Simulation summary

crystal, symmetry, theory, remark, bulk modulus divided by modulus of rigidity, vl [km/s], shear wave velocity [km/s], Debye sound velocity vD [km/s], Debye temperature (ΘD) [K], minimum lattice thermal conductivity κ_min [W/m·K]
ZrSc2O, Cmmm, r2SCAN, "metallic, and in good metals electrons carry most of the heat", 1.58, 6.09, 3.57, 3.96, 451, 1.1
HoLi3Sb2, P-3m1, r2SCAN, -, 1.27, 4.15, 2.57, 2.84, 306, 0.68
Ni2Zr2Sc, C2/m, r2SCAN, "metallic, and in good metals electrons carry most of the heat", 3.27, 4.94, 2.30, 2.59, 294, 0.77
IrFe3, Fm-3m, r2SCAN, "metallic, and in good metals electrons carry most of the heat", 2.36, 5.44, 2.83, 3.17, 404, 1.1
CoSc3Si3, C2/m, r2SCAN, "metallic, and in good metals electrons carry most of the heat", 1.42, 7.57, 4.56, 5.05, 589, 1.4
La2MgPd4Zn3, P-4m2, r2SCAN, "metallic, and in good metals electrons carry most of the heat", 4.42, 3.91, 1.63, 1.84, 203, 0.55
AlInSr, C2/m, r2SCAN, "metallic, and in good metals electrons carry most of the heat", 1.47, 4.24, 2.53, 2.80, 276, 0.57
FeSr2TeO6, P-1, r²SCAN+U, -, 3.22, 5.70, 2.67, 3.00, 382, 1.1
Sn3IrRu2Mg3, P-62m, r2SCAN, "metallic, and in good metals electrons carry most of the heat", 2.30, 4.72, 2.48, 2.77, 318, 0.80
GeVO4, I41md, r²SCAN+U, -, 1.82, 9.08, 5.11, 5.69, 798, 2.4
Ag6GaSb, P4/mmm, r2SCAN, "metallic, and in good metals electrons carry most of the heat", 4.01, 3.58, 1.55, 1.75, 198, 0.54
InRhMg6, R-3m, r2SCAN, "metallic, and in good metals electrons carry most of the heat", 3.27, 4.60, 2.14, 2.41, 268, 0.69
ZnCu4Sc5, P4/mmm, r2SCAN, "metallic, and in good metals electrons carry most of the heat", 2.03, 5.42, 2.95, 3.30, 380, 0.94
La6Bi2As3Te, C2/m, r²SCAN+rVV10, "metallic, and in good metals electrons carry most of the heat", 1.71, 4.06, 2.33, 2.59, 242, 0.48
Pd9Co2Cr, P4/mmm, r2SCAN, "metallic, and in good metals electrons carry most of the heat", 3.07, 4.78, 2.28, 2.56, 314, 0.88
(H3O)Al(H5O2)F5·2H2O, Pc, r²SCAN+rVV10, -, 2.45, 5.33, 2.74, 3.07, 459, 1.5
Sn8NiCa2, P4/mmm, r2SCAN, "metallic, and in good metals electrons carry most of the heat", 2.80, 3.53, 1.74, 1.95, 199, 0.46
Zr6BI12, R-3, r²SCAN+rVV10, "metallic, and in good metals electrons carry most of the heat", 1.25, 2.85, 1.78, 1.96, 182, 0.35
CoW2P3, C2/m, r2SCAN, "metallic, and in good metals electrons carry most of the heat", 1.85, 5.80, 3.25, 3.62, 448, 1.2
HfTi3Al2, P-3m1, r2SCAN, "metallic, and in good metals electrons carry most of the heat", 1.60, 6.05, 3.54, 3.92, 452, 1.1
Ti2Sc2O5S2, I4/mmm, r2SCAN, -, 2.36, 8.20, 4.26, 4.77, 594, 1.6
Pd4As, P-421c, r2SCAN, "metallic, and in good metals electrons carry most of the heat", 4.74, 4.40, 1.79, 2.02, 242, 0.71
InMn2Hf3, P4/mmm, r2SCAN, "metallic, and in good metals electrons carry most of the heat", 1.98, 4.46, 2.45, 2.73, 312, 0.77
C10H4O2S2, P21/c, r²SCAN+rVV10, -, 2.36, 3.73, 1.94, 2.17, 287, 0.84